[r2SCAN shifted to the HSE06 gap] Cs2Bi2Ga2O7 in P-3m1: refractive index at 589 nm (across c) = 1.88, refractive index at 589 nm (along c) = 1.84
[r2SCAN meta-GGA] CaKBO3 in P63/mmc: field gradient Vzz (K) = 5.91 ×10²¹ V/m², field gradient's asymmetry (K) = 0.00, quadrupole coupling size (K) = 8.61 MHz, highest NQR line (K) = 4.31 MHz, field gradient Vzz (Ca) = -1.37 ×10²¹ V/m², field gradient's asymmetry (Ca) = 0.00